monoclinic Tl6Br3ClF2 in C2/m was studied in HSE06, where its computed least direct gap equals 2.60 eV, its computed band gap with spin-orbit coupling equals 2.20 eV and its computed least direct gap with spin-orbit coupling equals 2.37 eV.

forsterite (magnesium orthosilicate) in Pnma was studied in r²SCAN, where its bulk modulus equals 132 GPa. Experimentally, it has a bulk modulus of 127.5 GPa (forsterite, ultrasonic).

Within HSE06, CeTiO3Br in C2/m is found to have a sizes of the largest moments within atomic spheres (Ce) of 0.92 μB.

Within r²SCAN + SOC, electrons in α-Mg3Bi2 in P-3m1 (remark: The undoped crystal's own electrons and holes change the coefficient by 10 μV/K or more up to 10²⁰ per cm³ at 300 K, up to 10²⁰ at 600 K and up to 10²⁰ at 900 K, and the second set's often at heavier doping and lower temperature too. Those values hang on the overlap, and on giving electrons and holes the same relaxation time. r2SCAN can close a real gap. HSE06 gives these bands no gap) is found to have a Seebeck coefficient at 600 K (doping 1e+18 per cm³) of -77 μV/K, a Seebeck coefficient at 600 K (doping 1e+19 per cm³) of -79 μV/K, a Seebeck coefficient at 600 K (doping 1e+20 per cm³) of -92 μV/K and a Seebeck coefficient at 600 K (doping 1e+21 per cm³) of -60 μV/K.